Compound  Space group  Case  Theory  Remark  Result
trigonal Sr2In7  P-3m1  -  r²SCAN  metallic, and in good metals electrons carry most of the heat  ratio of bulk to shear moduli (K/G) 3.00; longitudinal sound velocity 3.06 km/s; shear sound velocity 1.47 km/s; mean sound speed 1.65 km/s; TD 161 K; κL,min 0.36 W/(m·K)
monoclinic V2Rh6Pt  C2/m  -  r²SCAN  -  nearest-neighbour bond length d(V–Rh) 2.62 angstrom; shortest Rh–Rh bond length 2.64 angstrom; nearest-neighbour bond length d(Rh–Pt) 2.67 angstrom
tetragonal Sr2MgPd4As3  P-4m2  -  r²SCAN  -  ε2^inter(3 eV) 6.3; ε2^inter(5 eV) 5.3
MoRu4Co  R3  +1.6% biaxial strain in the (0001) plane, other dimensions held  vdW-DF2  -  average DOS within approximately ±0.2 eV of the Fermi level 1.262 states/eV per atom
trigonal InAlTeO6  P-31c  -  HSE  -  electronic contribution to the dielectric constant 3.62; RI 1.90; double refraction 0.064; sub-gap reflectivity R 0.097; electronic contribution to the polarizability 11.1 Å³ per formula unit
MgZn3S2Se2  Pmm2  -  HSE12s  -  theoretical direct band gap 3.019 eV; Hill shear modulus 27.85 GPa; Young's modulus (Voigt–Reuss–Hill average) 73.17 GPa; isotropic Poisson ratio (VRH) 0.314; aggregate compressional wave velocity VP 4.980 km/s; speed of sound (shear waves, polycrystal) 2.595 km/s
TaV2C  Cmcm  -  r2SCAN+rVV10  -  total magnetic moment per atom 0.00 μ_B/atom
rhombohedral Hf2GaC  R3m  at 6 GPa  PET-OMat-S (machine-learned potential)  -  average volume per atom 15.8 Å^3/atom
RbClO4  Pnma  -  r²SCAN  -  specific heat at constant volume at 298 K 0.554 kJ/(kg K)
monoclinic Y3LuCo4  Cm  -  HSE  -  average DOS within approximately ±0.2 eV of the Fermi level 0.414 states/eV per atom
monoclinic Li3Sc(BO3)2  P2_1/c  electrons in the conduction band  HSE06+SOC  -  absolute Seebeck coefficient S(T = 300 K) at doping level N = 1e+18 cm⁻³ -602 μV K⁻¹; absolute Seebeck coefficient S(T = 300 K) at doping level N = 1e+19 cm⁻³ -406 μV K⁻¹; absolute Seebeck coefficient S(T = 300 K) at doping level N = 1e+20 cm⁻³ -225 μV K⁻¹; absolute Seebeck coefficient S(T = 300 K) at doping level N = 1e+21 cm⁻³ -91 μV K⁻¹
triclinic Tl2Ni(H2P2O7)2·2H2O  P-1  -  r2SCAN+U+rVV10  -  n(H 1s) per atom summed over filled states 0.4; mean energy of the filled hydrogen 1s states measured from the valence band edge -7.41 eV; n(P 3p) per atom summed over filled states 1.1; mean energy of the filled phosphorus 3p states measured from the valence band edge -5.76 eV; n(O 2p) per atom summed over filled states 5.0; mean energy of the filled oxygen 2p states measured from the valence band edge -3.44 eV
BaSi2  P6/mmm  -3% biaxial strain in the (11-20) plane  r²SCAN  doubtful: the k-mesh, or the interpolation on it, may be too coarse  lattice strain perpendicular to the (11-20) planes 2.917 %
(111) cubic Sc6Mg2N surface  Fm-3m  -  r²SCAN  -  work function Φ 4.02 eV
triclinic SrGa  P-1  -  r²SCAN  -  energy width ΔE of the hyperbolic window 0.00 eV; average interband ε₂ between 800 and 2500 nm 22
monoclinic FeMoF5  C2/c  -  r2SCAN+U  -  DOS effective mass md* of the conduction band 0.72 mₑ; electron effective density of states (Nc) at 300 K 1.5e+19 cm^-3; separation between the lowest conduction band and the next one of the same spin 0.49 eV; absolute energy difference between the majority- and minority-spin conduction band edges 0.26 eV; mh* 13 mₑ; valence-band density-of-states effective mass 11 mₑ
tetragonal CoNi3Al2  P4mm  -  SCAN  -  average DOS within approximately ±0.4 eV of the Fermi level 0.531 states/eV per atom; electron spin polarization in an energy window around EF -8.76 %; maximum spin magnetic moment on a single atom 1.542 μ_B
orthorhombic Ti2WAl5  Pmm2  -  r²SCAN  -  average DOS within approximately ±0.2 eV of the Fermi level 0.520 states/eV per atom
defect stannite ZnIn2Se4  I-42m  -  r2SCAN+rVV10  -  ratio of bulk to shear moduli (K/G) 1.93; longitudinal sound velocity 3.51 km/s; shear sound velocity 1.94 km/s; mean sound speed 2.16 km/s; TD 215 K; κL,min 0.46 W/(m·K)
tetragonal Nb2MoIr  P4/mmm  -  r²SCAN  -  L* value 84; color coordinate a* 2; CIELAB b* 5; C* value in CIELAB color space 6
K2LiCrF6  Fm-3m  Pt substituting for Cr, 1 in 4  GGA-PBEsol  doubtful: two programs disagree under PBEsol  substitution energy E_sub 6.83 eV
orthorhombic Y2GeSi  Pmc2_1  -  r²SCAN  -  ⟨q_Bader⟩(Y) 1.51 e; ⟨q_Bader⟩(Ge) -1.55 e; ⟨q_Bader⟩(Si) -1.47 e
monoclinic Pd8Au2In  C2/m  -  r²SCAN  -  unscreened free-electron (Drude) plasma energy 4.40 eV; unscreened plasma energy (minimum over polarisation directions) 3.94 eV; −ε′/ε″ (633 nm) 0.55; solar absorptance of an opaque sample 32 %; luminous transmittance of a 10 nm thick film 26 %; energy width ΔE of the hyperbolic window 0.00 eV
tetragonal NiCuZnAl  P4mm  -  r²SCAN  -  n(Al 3p) per atom summed over filled states 2.7; occupied Al 3p band centre relative to EF -4.49 eV
orthorhombic Zr3RhC  Cmcm  -  r²SCAN  -  Zr 4d partial density of states at the Fermi level per eV per Zr atom 1.07; Rh 4d partial density of states at the Fermi level per eV per Rh atom 0.50; C 2p partial density of states at the Fermi level per eV per C atom 0.15
hexagonal TiNi7  P-6m2  -  SevenNet-l3i5 (machine-learned potential)  -  average volume per atom 11.2 Å^3/atom
triclinic Mn5Sb(PO4)6  P1  -  HSE  -  largest magnitude of the magnetisation integrated over one Mn-centred atomic sphere 4.27 μ_B
Ti2Ni2GaSb  I-42d  -  r²SCAN  -  ratio of bulk to shear moduli (K/G) 1.74; longitudinal sound velocity 6.02 km/s; shear sound velocity 3.43 km/s; mean sound speed 3.82 km/s; TD 450 K; κL,min 1.1 W/(m·K)
monoclinic C6H4N2Se  P2_1/c  -  HSE06+D3(BJ)  without LO-TO splitting  highest phonon wavenumber at q = 0 (without LO–TO splitting) 3234 cm⁻¹
1L-WSi2N4/Sb(01-12)  -  -  r2SCAN+rVV10  -  unrelaxed separation energy per unit area 0.307 J m⁻²; interlayer spacing at the contact 3.519 angstrom; contact work function 4.132 eV; change in vacuum level upon adsorption of the 2D material -0.225 eV
rhombohedral CaBi2ZrO6  R3  valence-band holes  r2SCAN+SOC  The holes are so heavy that they may hop rather than move in bands, which the calculation assumes  absolute Seebeck coefficient S(T = 300 K) at doping level N = 1e+18 cm⁻³ 780 μV K⁻¹; absolute Seebeck coefficient S(T = 300 K) at doping level N = 1e+19 cm⁻³ 581 μV K⁻¹; absolute Seebeck coefficient S(T = 300 K) at doping level N = 1e+20 cm⁻³ 384 μV K⁻¹; absolute Seebeck coefficient S(T = 300 K) at doping level N = 1e+21 cm⁻³ 188 μV K⁻¹
Sc2O2S  P-3m1  electrons  r2SCAN+SOC  -  absolute Seebeck coefficient S(T = 600 K) at doping level N = 1e+18 cm⁻³ -621 μV K⁻¹; absolute Seebeck coefficient S(T = 600 K) at doping level N = 1e+19 cm⁻³ -423 μV K⁻¹; absolute Seebeck coefficient S(T = 600 K) at doping level N = 1e+20 cm⁻³ -231 μV K⁻¹; absolute Seebeck coefficient S(T = 600 K) at doping level N = 1e+21 cm⁻³ -80 μV K⁻¹